DFT results

Ti2V3Cu (R-3m)
functional: HSE06
unit-cell volume (hexagonal axes, 18 atoms): 255.5 Å³